Calculated properties

We ran r2SCAN+D4 on Ge2TeS (space group Pmc21) and found that its unit cell volume (8 atoms) is 201.4 Å³.
We ran GGA-PBEsol on Hf5Rh4Cu (space group P4/mmm) and found that its cell volume (Z = 1) is 167.9 Å³ and its volume per atom is 16.79 Å³.
We ran vdW-DF-cx on TlIn2 (space group P6/mmm) and found that its cell volume V (3 atoms) is 82.96 Å³.
We ran SevenNet-l3i5 (machine-learned potential) on MgSnO3 (space group C2/m) and found that its unit cell volume (20 atoms) is 246.9 Å³.
We ran GGA-PBEsol on Fr2Au6SeS3 (space group Cm) and found that its unit-cell volume is 711.0 Å³ and its number of formula units Z is 2.
We ran GGA-PBEsol on KRb3AuBr2Cl (space group Pm) and found that its volume of the unit cell (Z = 1) is 302.7 Å³.
We ran GGA-PBE on IrSi2 (space group Fm-3m) and found that its volume of the unit cell is 187.2 Å³ and its number of formula units Z is 4.
When Sn2LaNbO6 (space group C2/m) is calculated with GGA-PBE, the unit-cell volume (20 atoms) is 318.6 Å³ and the volume per atom is 15.93 Å³.